At the HSE06+D3 level, rhombohedral PbSr4Te4Se (No. 160) shows a magnetic moment of 0.0 μB per atom.

At the r2SCAN+rVV10 level, the (211) surface of orthorhombic Au2SrBaAs2 (No. 58) shows a surface ionisation energy of 3.3 eV.

According to DFT (r2SCAN), monoclinic IrNi3Ge4 (No. 6) has a B0 of 160 GPa.

According to r2SCAN+rVV10, a-Sn0.7Si0.21Ga0.09O1.95 (remark: a learned potential made the glass) has a density d of 5.41 g/cc.

At the DFT (PBEsol) level, tetragonal ZrY2MgN4 (No. 121) shows an orientationally averaged effective hole mass (harmonic average) of 1.401 m0, an arithmetic mean of the Voigt and Reuss shear moduli of 36.52 GPa, a Young's modulus E in the Hill approximation of 99.38 GPa, an elastic stiffness c11 of 147.3 GPa and an elastic stiffness c12 of 101.8 GPa.

At the r2SCAN+rVV10 level, In5P3S3 (Pmm2) shows a slope of Eg versus pressure of 39.5 meV/GPa, a calculated change in band gap per unit volumetric strain of -1.67 eV, a calculated logarithmic volume derivative of the minimum direct bandgap of -1.67 eV and a bulk modulus of elasticity of 42.3 GPa.

According to DFT (r2SCAN), the (01-12) surface of rhombohedral Ti8CN4 (No. 166) (Ti4CN2-terminated, with Ti4N2 beneath and, on the other side, Ti4N2-terminated, with Ti4CN2 beneath) has an average surface energy of 1.89 J/m^2 and a directionally averaged mean tensile surface stress f of 3.0 N/m.

At the r2SCAN+U level, cubic ZrMnRa2O6 (No. 225) shows a formation energy from the elements of -3.0 eV per atom.